Formula, Space group, Method, Result
CdZnSeTe, "Pmm2, no. 25", DFT-LDA, volume of the conventional unit cell 109.4 Å³; number of formula units Z 1
BaNi2Si2N, I4/mmm, GGA-PBEsol, unit cell volume 182.3 Å³; number of atoms in the cell 12
FeTi2S4, "C2/m, no. 12", DFT-LDA, unit cell volume (Z = 2) 199.8 Å³
Pa(SO4)2Br, "P-3m1, no. 164", r²SCAN, conventional cell volume 184.2 Å³; number of atoms in the cell 12
La2AlTe, "Cmcm, no. 63", r2SCAN+rVV10, volume of the conventional unit cell (Z = 4) 513.1 Å³; volume per atom 32.07 Å³
KRhSb, "P4/nmm, no. 129", r²SCAN, cell volume 191.3 Å³; number of atoms in the cell 6; volume per atom 31.88 Å³
Co4Pt3Ni, Immm, MACE-MPA-0 (machine-learned potential), unit-cell volume 206.8 Å³; number of formula units Z 2
MnCo3O6, "Cmmm, no. 65", PBE+U, volume of the conventional unit cell 191.6 Å³; number of formula units Z 2; volume per atom 9.580 Å³
SnCGeSi5, Pmm2, mBEEF, volume of the conventional unit cell (Z = 1) 151.6 Å³
rutile-type IrO2, -, rev-vdW-DF2, conventional cell volume (Z = 2) 64.20 Å³; volume per atom 10.70 Å³
zircon-type ThGeO4, -, r2SCAN+rVV10, volume of the conventional unit cell (Z = 4) 342.8 Å³
ZrI3, "Pmmn, no. 59", PBE+D3, unit-cell volume (16 atoms) 585.0 Å³
Ta2CP, "P4/mmm, no. 123", PET-OMat-S (machine-learned potential), cell volume 55.47 Å³; number of formula units Z 1
Ba5AuAs, "P2_1/m, no. 11", r2SCAN+rVV10, unit-cell volume 687.5 Å³; number of formula units Z 2; volume per atom 49.11 Å³
K3LiMn2F8, P-3m1, PBE+U, cell volume V (14 atoms) 233.8 Å³
In5Ga2PAs6, "R3m, no. 160", GFN1-xTB (tight binding), "volume of the conventional unit cell (hexagonal axes, 42 atoms) 1096 Å³; volume per atom 26.10 Å³"